DFT results

Crystal, Space group, Functional, Calculated band gap [eV]
ThSe3, P21/m, HSE06 hybrid DFT, 2.11